Compound & Symmetry & Functional & Remark & Result \\
\hline
ZnAlNSe & R3m & HSE06 & - & conventional cell volume (hexagonal axes, Z = 3) 187.1 Å³ \\
BeAu2 & I4/mmm & PET-OMAD-S (machine-learned potential) & - & conventional cell volume 83.73 Å³; number of atoms in the cell 6; volume per atom 13.96 Å³ \\
hafnium zirconium nitride HfZr$_2$N$_4$ & #62 & r2SCAN & - & conventional cell volume 344.1 Å³; number of atoms in the cell 28 \\
cesium copper manganese chloride Cs$_2$Cu$_2$MnCl$_6$ & #12 & r2SCAN+U+rVV10 & - & conventional cell volume (22 atoms) 571.8 Å³ \\
thorium beryllium germanide Th$_2$Be$_3$Ge & #187 & r2SCAN & - & conventional cell volume 113.5 Å³; number of atoms in the cell 6; volume per atom 18.92 Å³ \\
Ta-Ti-Mo compound TaTiMo$_2$ & #12 & EAM (force field) & - & conventional cell volume 132.3 Å³; number of atoms in the cell 8 \\
silver gallium germanide AgGa$_2$Ge & #123 & OFR2 & doubtful: it relaxed to a cell whose proportions differ from the given one's by over 8% & conventional cell volume 70.25 Å³; number of atoms in the cell 4 \\
BeSiN2 & P3m1 & PBE & - & conventional cell volume (4 atoms) 30.48 Å³; volume per atom 7.620 Å³ \\
rhombohedral Mg5SSeTe3 & R3m & PBEsol & - & conventional cell volume (hexagonal axes) 885.0 Å³; number of atoms in the cell 30; volume per atom 29.50 Å³ \\
Sc-Rh-In compound Sc$_2$Rh$_3$In & #164 & PBEsol & - & conventional cell volume (6 atoms) 96.30 Å³; volume per atom 16.05 Å³ \\
BeHfTe & Cmcm & r2SCAN+rVV10 & - & conventional cell volume 240.0 Å³; number of atoms in the cell 12 \\
rock-salt KI & - & r2SCAN & - & conventional cell volume 357.3 Å³; number of atoms in the cell 8; volume per atom 44.66 Å³ \\
ScAg2In & Fm-3m & WC & - & conventional cell volume 298.9 Å³; number of atoms in the cell 16 \\
B2 LuZn & - & LDA & - & conventional cell volume (2 atoms) 38.59 Å³; volume per atom 19.30 Å³ \\
Ta-Nb-W-Al compound TaNb$_2$W$_4$Al & #123 & r2SCAN & - & conventional cell volume (8 atoms) 132.8 Å³ \\
BeCuP & P63mc & r2SCAN & - & conventional cell volume (Z = 2) 81.30 Å³ \\